Calculated properties

| Crystal | Space group | Theory | Volume of the unit cell (hexagonal axes, Z = 3) [Å³] | Volume per atom [Å³] |
|---|---|---|---|---|
| MnRu7Si8 | #146 | r2SCAN | 623.5 | 12.99 |